{"compound": "BaCuGa6", "space_group": "P4/mmm, #123", "method": "DFT (r2SCAN)", "imaginary dielectric function ε_2 (interband only) at 3 eV": 20, "imaginary dielectric function ε_2 (interband only) at 5 eV": 5.5}
{"compound": "Zr4Bi3", "space_group": "I-43d, #220", "method": "DFT (r2SCAN)", "imaginary dielectric function ε_2 (interband only) at 0.5 eV": 71, "imaginary dielectric function ε_2 (interband only) at 0.75 eV": 44, "imaginary dielectric function ε_2 (interband only) at 1 eV": 27, "imaginary dielectric function ε_2 (interband only) at 1.25 eV": 21, "imaginary dielectric function ε_2 (interband only) at 1.5 eV": 18, "imaginary dielectric function ε_2 (interband only) at 2 eV": 15}
{"compound": "Th3Al2", "space_group": "P4/mbm, #127", "method": "DFT (r2SCAN)", "imaginary dielectric function ε_2 (interband only) at 3 eV": 9.9, "imaginary dielectric function ε_2 (interband only) at 5 eV": 6.2}
{"compound": "Ti2Co4Ga3", "space_group": "P-3m1", "method": "DFT (r2SCAN)", "imaginary dielectric function ε_2 (interband only) at 3 eV": 22, "imaginary dielectric function ε_2 (interband only) at 5 eV": 10}